{"compound": "amorphous GeAsTe (atomic ratio Ge:As:Te = 11:40:49)", "method": "r2SCAN+rVV10", "remark": "a learned potential made the glass", "vibrational entropy S_vib at 300 K [k_B per atom]": 5.40, "zero-point energy per atom [meV/atom]": 22.6}
{"compound": "amorphous Zr57Sc35Sr8 oxide", "method": "r2SCAN+rVV10", "remark": "a learned potential made the glass", "vibrational entropy S_vib at 300 K [k_B per atom]": 2.29, "zero-point energy per atom [meV/atom]": 66.9}
{"compound": "amorphous Si50B22Zn18Al10 oxide", "method": "r2SCAN+rVV10", "remark": "a learned potential made the glass; the cells have voids", "vibrational entropy S_vib at 300 K [k_B per atom]": 1.86, "zero-point energy per atom [meV/atom]": 102}
{"compound": "amorphous Al₂₄La₁₆O₆₀", "method": "r2SCAN+rVV10", "remark": "a learned potential made the glass", "vibrational entropy S_vib at 300 K [k_B per atom]": 2.25, "zero-point energy per atom [meV/atom]": 74.6}
{"compound": "amorphous Si55Al36Zr9 oxide", "method": "r2SCAN+rVV10", "remark": "a learned potential made the glass", "vibrational entropy S_vib at 300 K [k_B per atom]": 1.76, "zero-point energy per atom [meV/atom]": 96.6}
{"compound": "amorphous SiBN:H (20 at.% Si, 29 at.% B, 21 at.% N and 30 at.% H, 1.978 g/cm3)", "method": "r2SCAN+rVV10", "remark": "a learned potential made the glass", "vibrational entropy S_vib at 300 K [k_B per atom]": 1.103, "zero-point energy per atom [meV/atom]": 155}
{"compound": "non-crystalline (Ta₂O₅)₀.₆₃(La₂O₃)₀.₃₇", "method": "r2SCAN+rVV10", "remark": "a learned potential made the glass", "vibrational entropy S_vib at 300 K [k_B per atom]": 2.65, "zero-point energy per atom [meV/atom]": 65.7}
{"compound": "amorphous ZrW (atomic ratio Zr:W = 61:39)", "method": "DFT-r2SCAN", "remark": "a learned potential made the glass; some cells are partly ordered", "vibrational entropy S_vib at 300 K [k_B per atom]": 4.73, "zero-point energy per atom [meV/atom]": 24.6}